Simulation summary

r2SCAN+U run on GdNiO3 (R-3c) finished: unscreened plasma energy of free electrons = 2.83 eV, least unscreened plasma energy over polarisations = 2.77 eV, sunlight absorbed by an opaque piece = 71 %, daylight through a 10 nm film = 70 %, width of hyperbolic range = 0.00 eV, mean interband ε2 from 800 to 2500 nm = 5.8
r2SCAN+rVV10 run on K3Ag2CdCl9 (P-3m1) finished: unscreened plasma energy of free electrons = 1.73 eV, least unscreened plasma energy over polarisations = 1.47 eV, lowest plasmon = 1.95 eV, width of clear window above plasmon = 3.09 eV, sunlight absorbed by an opaque piece = 66 %, daylight through a 10 nm film = 94 %
r2SCAN+rVV10 run on Y2PdTe (R-3m) finished: unscreened plasma energy of free electrons = 2.99 eV, least unscreened plasma energy over polarisations = 2.85 eV, lowest plasmon = 4.22 eV, width of clear window above plasmon = 0.00 eV, sunlight absorbed by an opaque piece = 54 %, daylight through a 10 nm film = 57 %
r²SCAN run on LaPd2PtGe (I4mm) finished: unscreened plasma energy of free electrons = 3.86 eV, least unscreened plasma energy over polarisations = 3.50 eV, lowest plasmon = 11.84 eV, plasmonic quality −ε1/ε2 at 633 nm = 0.04, sunlight absorbed by an opaque piece = 42 %, daylight through a 10 nm film = 27 %